Computed values

We ran r²SCAN on Ga2Ti7O6 (No. 12) and found that its average phonon frequency of the Ga atoms is 183 1/cm, its average phonon frequency of the Ti atoms is 261 1/cm and its average phonon frequency of the O atoms is 447 1/cm. We ran r²SCAN+rVV10 on C6H5O2N (No. 2) and found that its average phonon frequency of the C atoms is 881 1/cm, its average phonon frequency of the H atoms is 1630 1/cm, its average phonon frequency of the O atoms is 491 1/cm and its average phonon frequency of the N atoms is 727 1/cm. When Na2YbGeO4 (I-42m) is calculated with r²SCAN, the phonon band centre is 309 1/cm, the Debye temperature θ_D from the average phonon frequency is 592 K, the maximum phonon gap is 186 1/cm, the ZPVE is 57.4 meV per atom and the gravimetric heat capacity at constant volume (298 K) is 0.454 J/(g K). When MgVO(AsO4) (No. 19) is calculated with r²SCAN, the average phonon frequency of the Mg atoms is 293 1/cm, the average phonon frequency of the V atoms is 288 1/cm, the average phonon frequency of the As atoms is 330 1/cm and the average phonon frequency of the O atoms is 469 1/cm. When α-Sr3(PO4)2 (No. 166) is calculated with r²SCAN, the average phonon frequency of the Sr atoms is 131 1/cm, the average phonon frequency of the P atoms is 644 1/cm and the average phonon frequency of the O atoms is 484 1/cm. We ran r²SCAN on Sr2Sc2(B2O5)(BO3)2 (P-1) and found that its average phonon frequency of the Sr atoms is 134 1/cm, its average phonon frequency of the Sc atoms is 288 1/cm, its average phonon frequency of the B atoms is 890 1/cm and its average phonon frequency of the O atoms is 481 1/cm. When ordered ZnTe0.5Se0.5 (No. 8) is calculated with r²SCAN+rVV10, the average phonon frequency of the Zn atoms is 144 1/cm, the average phonon frequency of the Te atoms is 121 1/cm and the average phonon frequency of the Se atoms is 156 1/cm. We ran r²SCAN+rVV10 on ordered Ga0.5Al0.5Bi (No. 160) and found that its phonon band centre is 145 1/cm, its Debye temperature θ_D from the average phonon frequency is 278 K, its maximum phonon gap is 71 1/cm, its ZPVE is 26.9 meV per atom and its gravimetric heat capacity at constant volume (298 K) is 0.183 J/(g K). When BiCu2F6 (No. 12) is calculated with r²SCAN, the phonon band centre is 201 1/cm, the Debye temperature θ_D from the average phonon frequency is 385 K, the maximum phonon gap is 0 1/cm, the ZPVE is 37.3 meV per atom and the gravimetric heat capacity at constant volume (298 K) is 0.453 J/(g K). We ran r²SCAN on LaRh2P2 (P4/nmm) and found that its average phonon frequency of the La atoms is 121 1/cm, its average phonon frequency of the Rh atoms is 150 1/cm and its average phonon frequency of the P atoms is 279 1/cm. We ran r²SCAN+U on Ce2O3 (P-3m1) and found that its average phonon frequency of the Ce atoms is 136 1/cm and its average phonon frequency of the O atoms is 330 1/cm. We ran r²SCAN+rVV10 on Mg3MnTe4 (No. 31) and found that its average phonon frequency of the Mg atoms is 226 1/cm, its average phonon frequency of the Mn atoms is 153 1/cm and its average phonon frequency of the Te atoms is 94 1/cm. We ran r²SCAN on gamma-BiB3O6 (P21/c) and found that its average phonon frequency of the Bi atoms is 98 1/cm, its average phonon frequency of the B atoms is 842 1/cm and its average phonon frequency of the O atoms is 573 1/cm. When ReO2Cl3 (No. 58) is calculated with r²SCAN+rVV10, the average phonon frequency of the Re atoms is 163 1/cm, the average phonon frequency of the O atoms is 482 1/cm and the average phonon frequency of the Cl atoms is 200 1/cm. We ran r²SCAN+U on Cr2VO5 (I41/amd) and found that its average phonon frequency of the Cr atoms is 300 1/cm, its average phonon frequency of the V atoms is 377 1/cm and its average phonon frequency of the O atoms is 456 1/cm. We ran r²SCAN+rVV10 on CuInTeS (No. 9) and found that its average phonon frequency of the Cu atoms is 117 1/cm, its average phonon frequency of the In atoms is 119 1/cm, its average phonon frequency of the Te atoms is 117 1/cm and its average phonon frequency of the S atoms is 259 1/cm. We ran r²SCAN on NaP2 (No. 12) and found that its average phonon frequency of the Na atoms is 135 1/cm and its average phonon frequency of the P atoms is 277 1/cm. We ran r²SCAN on YAu2(SO4)4 (C2/m) and found that its average phonon frequency of the Y atoms is 150 1/cm, its average phonon frequency of the Au atoms is 129 1/cm, its average phonon frequency of the S atoms is 675 1/cm and its average phonon frequency of the O atoms is 522 1/cm. When CaSc2O4 (No. 63) is calculated with r²SCAN, the average phonon frequency of the Ca atoms is 228 1/cm, the average phonon frequency of the Sc atoms is 288 1/cm and the average phonon frequency of the O atoms is 412 1/cm. When double perovskite Cs2KAgF6 is calculated with r²SCAN, the average phonon frequency of the Cs atoms is 55 1/cm, the average phonon frequency of the K atoms is 165 1/cm, the average phonon frequency of the Ag atoms is 197 1/cm and the average phonon frequency of the F atoms is 220 1/cm. We ran r²SCAN+U on ScVO3 (No. 148) and found that its average phonon frequency of the Sc atoms is 285 1/cm, its average phonon frequency of the V atoms is 284 1/cm and its average phonon frequency of the O atoms is 422 1/cm. We ran r²SCAN+rVV10 on CdZn4Te4S (No. 44) and found that its average phonon frequency of the Cd atoms is 97 1/cm, its average phonon frequency of the Zn atoms is 141 1/cm, its average phonon frequency of the Te atoms is 117 1/cm and its average phonon frequency of the S atoms is 252 1/cm. When LiCrP2O7 (No. 4) is calculated with r²SCAN+U, the average phonon frequency of the Li atoms is 358 1/cm, the average phonon frequency of the Cr atoms is 318 1/cm, the average phonon frequency of the P atoms is 648 1/cm and the average phonon frequency of the O atoms is 537 1/cm. We ran r²SCAN on Sr3BiO3Cl3 (No. 62) and found that its average phonon frequency of the Sr atoms is 127 1/cm, its average phonon frequency of the Bi atoms is 113 1/cm, its average phonon frequency of the O atoms is 383 1/cm and its average phonon frequency of the Cl atoms is 139 1/cm.